LDA predicts that Al2CoCuNi (#156) has a cell volume (Z = 1) of 62.69 Å³. PET-OMat-S (machine-learned potential) predicts that IrCu3Al5 (Imm2) has a cell volume (Z = 2) of 267.0 Å³. r2SCAN predicts that GaIr2Pr2 (#15) has a cell volume of 437.4 Å³, a number of atoms in the cell of 20 and a volume per atom of 21.87 Å³. MACE-MPA-0 (machine-learned potential) predicts that NiPd (#166) has a cell volume (hexagonal axes) of 160.1 Å³ and a number of formula units Z of 6. optB88-vdW predicts that Mo2S6Zr (#8) has a cell volume of 351.4 Å³ and a number of atoms in the cell of 18. optB86b-vdW predicts that AuSe (gold monoselenide) (#12) has a cell volume of 185.6 Å³, a number of formula units Z of 4 and a volume per atom of 23.20 Å³. r²SCAN+rVV10 gives Hf2NiTa (#123) a cell volume (4 atoms) of 70.84 Å³ and a volume per atom of 17.71 Å³. r²SCAN+rVV10 predicts that Nowotny–Juza lithium zinc phosphide has a cell volume of 183.8 Å³ and a number of formula units Z of 4. r2SCAN predicts that FeSi-type GeRu has a cell volume (Z = 4) of 114.4 Å³. Stillinger-Weber (force field) gives S2SeTeZn4 (#8) a cell volume of 366.4 Å³, a number of formula units Z of 2 and a volume per atom of 22.90 Å³. r2SCAN predicts that AsInTeZn (#29) has a cell volume (16 atoms) of 456.6 Å³. PBEsol predicts that Ge5Hg6In2Sn3Sr4 (#42) has a cell volume of 2057 Å³, a number of atoms in the cell of 80 and a volume per atom of 25.72 Å³. r2SCAN predicts that CTaV (#11) has a cell volume of 74.59 Å³, a number of atoms in the cell of 6 and a volume per atom of 12.43 Å³. r2SCAN gives BaCuN (#15) a cell volume of 743.0 Å³ and a number of formula units Z of 12. PBEsol predicts that GeK6PbSe6 (#8) has a cell volume of 911.1 Å³, a number of formula units Z of 2 and a volume per atom of 32.54 Å³. MACE-MPA-0+D3(BJ) (machine-learned potential) predicts that LaYScAlO6 (I-4) has a cell volume of 232.5 Å³ and a number of atoms in the cell of 20. PBEsol predicts that Co6Ni2ScTi3 (#160) has a cell volume (hexagonal axes, 36 atoms) of 436.9 Å³. r2SCAN gives AmNa3O8V2 (#14) a cell volume of 392.3 Å³, a number of formula units Z of 2 and a volume per atom of 14.01 Å³. r2SCAN predicts that CdPSb (#24) has a cell volume of 319.3 Å³ and a number of formula units Z of 4. r2SCAN gives NaCl-type indium monoantimonide a cell volume of 226.0 Å³ and a number of atoms in the cell of 8. PBEsol gives B4CoFe3 (#44) a cell volume of 124.0 Å³ and a number of formula units Z of 2. PET-OMAD-S+D3(BJ) (machine-learned potential) gives AsBGaN (#187) a cell volume (Z = 1) of 60.40 Å³. r²SCAN+rVV10 predicts that AsLiO6Te (#146) has a cell volume (hexagonal axes, 27 atoms) of 265.1 Å³. r²SCAN+rVV10 predicts that VO (vanadium(II) oxide) (#59) has a cell volume (Z = 2) of 38.48 Å³ and a volume per atom of 9.620 Å³.